First-principles data

Formula, Symmetry, System, Method, Cell volume per atom [A^3/atom]
NbRb₃O₄, I4̄2m, +1.5% biaxial strain in the (100) plane, vdW-DF-C09, 24
LaY2Mg3Rh2Pt, Amm2, -, DFT-r2SCAN, 21
AgS₂TaO₇, Cmcm, -, rev-vdW-DF2, 14
C₆Br₆, P2₁/c, -0.75% biaxial strain in the (100) plane, rVV10, 20
Sc4Co3In16, P4/mmm, -, DFT-r2SCAN, 21
Zn₂Ge, Fm3̄m, -, WC, 18
niobium trisulphide-I, -, -, r2SCAN+rVV10, 19
Ba2SrPt4Sn3, P-4m2, -, DFT-r2SCAN, 26